Simulation summary

formula & space group & system & functional & result & experiment \\
\hline
orthorhombic Cd2Mg2SeTe3 & Fmm2 & - & GGA-PBEsol & lowest ω_opt(Γ) (< 0 if imaginary) 41.58 cm⁻¹; mean κ_lat (T = 300 K) 4.028 W/mK; mean phonon thermal conductivity κph at 300 K, excluding phonon-isotope scattering 4.098 W/mK; average high-frequency dielectric constant 6.798; static refractive index n(0) averaged over directions 2.607 & - \\
orthorhombic Sb4Se3 & Pnma & - & rVV10 & lowest ω_opt(Γ) (< 0 if imaginary) 18.68 cm⁻¹ & - \\
BaPtZnAl2 & I4mm & - & SevenNet-l3i5 (machine-learned potential) & lowest ω_opt(Γ) (< 0 if imaginary) 61.91 cm⁻¹ & - \\
rock-salt CaO & Fm-3m & -1% biaxial strain in the (110) plane & PET-OMat-S+D3(BJ) (machine-learned potential) & lowest ω_opt(Γ) (< 0 if imaginary) 277.5 cm⁻¹ & - \\
scheelite GeO4Zr & - & ε_biax = +0.8% in the (100) plane & GGA-PBEsol & lowest ω_opt(Γ) (< 0 if imaginary) 158.2 cm⁻¹ & - \\
monoclinic Mo2P3 & C2/m & - & PET-OMat-S (machine-learned potential) & lowest ω_opt(Γ) (< 0 if imaginary) 116.0 cm⁻¹ & - \\
ZnNS3 & C2/m & - & r²SCAN+D3(BJ) & lowest ω_opt(Γ) (< 0 if imaginary) -61.40 cm⁻¹ & - \\
RbK5P2 & P3m1 & - & PET-OMat-S (machine-learned potential) & lowest ω_opt(Γ) (< 0 if imaginary) 48.93 cm⁻¹ & - \\
Nb2V2C3 & R3m & - & PET-OMAD-S (machine-learned potential) & lowest ω_opt(Γ) (< 0 if imaginary) 72.33 cm⁻¹ & - \\
monoclinic Be2CdTe4Zn & Pc & - & GGA-PBEsol & lowest ω_opt(Γ) (< 0 if imaginary) 40.66 cm⁻¹ & - \\
tetragonal MoO4Sr & - & ε_biax = +3% in the (100) plane & GGA-PBEsol & lowest ω_opt(Γ) (< 0 if imaginary) 86.72 cm⁻¹; average high-frequency dielectric constant 3.655; static refractive index n(0) averaged over directions 1.912 & unstrained MoO4Sr (scheelite, I41/a): refractive index 1.94 (single crystal) \\
cubic AlCaH6Na & F-43m & at the lattice parameters of NaSrAlH6 & GGA-PBEsol & lowest ω_opt(Γ) (< 0 if imaginary) -404.6 cm⁻¹; average high-frequency dielectric constant 4.261; static refractive index n(0) averaged over directions 2.064; extraordinary minus ordinary refractive index 0.000 & - \\
monoclinic C4H3N3 & Pc & under an applied pressure of 3 GPa & PET-OMat-S+D3(BJ) (machine-learned potential) & lowest ω_opt(Γ) (< 0 if imaginary) 81.27 cm⁻¹ & - \\
B2 AlNi & Pm-3m & -2% strain applied along the [110] axis & HSE06 & lowest ω_opt(Γ) (< 0 if imaginary) 284.5 cm⁻¹ & - \\
tetragonal Se4TeZn5 & I-4m2 & ε_biax = -2% in the (100) plane & r²SCAN & lowest ω_opt(Γ) (< 0 if imaginary) 47.53 cm⁻¹ & - \\
WPd2 & Immm & +2% biaxial strain in the (001) plane & GGA-PBEsol & lowest ω_opt(Γ) (< 0 if imaginary) 108.6 cm⁻¹ & - \\